DFT results

Rb8Pd3Sb8 (C2/m) | r2SCAN+rVV10 | unit-cell volume (Z = 2): 1368 Å³ | volume per atom: 35.99 Å³
TiAl (P-6m2) | PBEsol | unit-cell volume: 32.58 Å³ | number of atoms in the cell: 2
WMnCa2O6 (R3) | HSE06 | unit-cell volume (hexagonal axes): 371.1 Å³ | number of atoms in the cell: 30 | volume per atom: 12.37 Å³
Zn2Pt5Pd5 (C2/m) | r²SCAN | unit-cell volume: 355.0 Å³ | number of atoms in the cell: 24 | volume per atom: 14.79 Å³
Hf5Rh3 (P4/mmm) | r²SCAN | unit-cell volume: 146.3 Å³ | number of atoms in the cell: 8
copper manganese arsenide (Pnma) | r²SCAN | unit-cell volume: 181.9 Å³ | number of formula units Z: 4 | volume per atom: 15.16 Å³
Ga5AlP2As4 (Pmm2) | PET-MAD-S 1.6 (machine-learned potential) | unit-cell volume (Z = 1): 263.4 Å³
lanthanum tungsten nitride (P21/m) | r²SCAN | unit-cell volume: 168.1 Å³ | number of atoms in the cell: 10
IrThY3I5 (Cm) | r2SCAN+rVV10 | unit-cell volume (Z = 2): 684.2 Å³ | volume per atom: 34.21 Å³
AuRuNb6 (Pm-3) | SevenNet-l3i5 (machine-learned potential) | unit-cell volume (Z = 1): 142.1 Å³
Ga3Te4I2Br9 (P1) | r2SCAN+rVV10 | unit-cell volume: 675.9 Å³ | number of atoms in the cell: 18
BeZnSi2As4 (I-42m) | r²SCAN | unit-cell volume (16 atoms): 321.3 Å³ | volume per atom: 20.08 Å³
Fe4Co8Ga3Si (R-3m) | r²SCAN | unit-cell volume (hexagonal axes, Z = 3): 541.4 Å³ | volume per atom: 11.28 Å³
Ba3PbO4 (Amm2) | SevenNet-0 (machine-learned potential) | unit-cell volume: 344.8 Å³ | number of formula units Z: 2 | volume per atom: 21.55 Å³
Bi4ZnMgSr2 (I-4m2) | r²SCAN | unit-cell volume: 496.1 Å³ | number of formula units Z: 2
GeSi2N4 (I-42d) | r²SCAN | unit-cell volume (28 atoms): 282.8 Å³